Task: estimate the r²SCAN result for monoclinic CrMo4V8 (C2/m).
Answer: formation energy relative to the convex hull 31 meV atom⁻¹, atomization energy per atom 4.94 eV per atom, N(E_F) 1.03 per eV per atom, γ_bare 31.6 mJ/(mol K²) and density 7.83 g cm⁻³

Task: estimate the PBEsol+DMFT result for epsilon-triiron nitride (Fe3N).
Answer: electronic heat capacity coefficient 69.80 mJ/(mol K²)

Q: What does GGA-PBEsol give for hexagonal LaSeF (lanthanum fluoroselenide) (P-6m2)?
A: The lowest q = 0 optical phonon frequency ν_opt (minus sign if imaginary) is 128.3 cm-1, the average linear thermal expansion coefficient at room temperature is 11.85 10⁻⁶/K, the α_⊥c(300 K) is 10.32 10⁻⁶/K, the linear expansion coefficient α_∥c at room temperature is 14.90 10⁻⁶/K, the mean Gruneisen parameter ⟨γ⟩ (300 K) is 1.638 and the isobaric heat capacity at room temperature is 71.04 J/(mol K).

Task: estimate the PBEsol+DMFT result for CoNi3Al2 (P2/m).
Answer: electronic heat capacity coefficient 33.390 mJ/(mol K²)

Task: estimate the PBEsol+DMFT result for hexagonal C2GeNb4Sb (P-6m2).
Answer: electronic heat capacity coefficient 12.568 mJ/(mol K²)

Task: estimate the r²SCAN result for orthorhombic CuZr (Pnma).
Answer: formation energy relative to the convex hull 15 meV atom⁻¹, atomization energy per atom 4.94 eV per atom, N(E_F) 0.60 per eV per atom, γ_bare 2.82 mJ/(mol K²) and density 7.39 g cm⁻³
When CuZr (amorphous, metallic glass) is measured, the density is 7.33 g/cm³.

Task: estimate the r²SCAN result for orthorhombic Ca2PtSn3 (Fmmm).
Answer: formation energy relative to the convex hull 111 meV atom⁻¹, atomization energy per atom 3.93 eV per atom, N(E_F) 0.36 per eV per atom, γ_bare 5.10 mJ/(mol K²), density 6.48 g cm⁻³ and formation energy with SOC -0.653 eV per atom

Task: estimate the r2SCAN, quasi-harmonic to first order, at constant pressure, with the electrons' part, if any result for hexagonal LaRhSn (P-62m).
Answer: r2SCAN-calculated heat capacity Cp at room temperature 76.2 J/(mol K)

Task: estimate the r²SCAN result for tetragonal CuGa2Ni2 (P4/mbm).
Answer: formation energy relative to the convex hull 96 meV atom⁻¹, atomization energy per atom 4.00 eV per atom, N(E_F) 0.41 per eV per atom, γ_bare 4.90 mJ/(mol K²) and density 8.58 g cm⁻³

Task: estimate the r²SCAN result for tetragonal Al4Au3La2Sc (P-4m2).
Answer: formation energy relative to the convex hull 67 meV atom⁻¹, atomization energy per atom 4.38 eV per atom, N(E_F) 0.65 per eV per atom, γ_bare 15.3 mJ/(mol K²), density 7.83 g cm⁻³ and formation energy with SOC -0.760 eV per atom

Task: estimate the r²SCAN result for cubic BNb2Rh6 (Fm-3m).
Answer: formation energy relative to the convex hull 8 meV atom⁻¹, atomization energy per atom 6.31 eV per atom, N(E_F) 0.55 per eV per atom, γ_bare 11.61 mJ/(mol K²) and density 10.91 g cm⁻³

Task: estimate the r2SCAN+rVV10 result for 3R-CNb2S2.
Answer: formation energy relative to the convex hull 37 meV atom⁻¹, atomization energy per atom 6.53 eV per atom, N(E_F) 0.31 per eV per atom, γ_bare 3.70 mJ/(mol K²) and density 5.43 g cm⁻³